First-principles data

Task: estimate the HSE06 result for CdHg$_{5}$Te$_{6}$ in P31m.
Answer: calculated band gap 0.24 eV

Q: What does r2SCAN+U give for AcNiF$_{6}$ in C2/m?
A: The calculated band gap is 0.85 eV.

Q: What does rVV10 give for Zr$_{2}$HfNbSe$_{8}$ in C2/m (+2% biaxial strain in the (100) plane, other dimensions held)?
A: The calculated band gap is 0.00 eV.

Q: What does HSE06 give for TlRhBr$_{6}$ in C2/m?
A: The calculated band gap is 2.05 eV.

Task: estimate the r2SCAN result for C$_{7}$H$_{5}$P in Pc (+1% uniaxial strain along [010]) (remark: doubtful: the cell may not be fully relaxed).
Answer: calculated band gap 3.16 eV

Q: What does DD-r2SCANH with spin-orbit coupling give for gallium arsenate (GaAsO$_{4}$) in P2$_{1}$/c?
A: The calculated band gap is 4.17 eV.

Task: estimate the r2SCAN result for Pd$_{7}$Zn in Fm$\bar{3}$m.
Answer: calculated band gap 0.00 eV

Q: What does B3LYP give for cesium hexafluorohafnate (Cs$_{2}$HfF$_{6}$) in P$\bar{3}$m1?
A: The calculated band gap is 9.45 eV.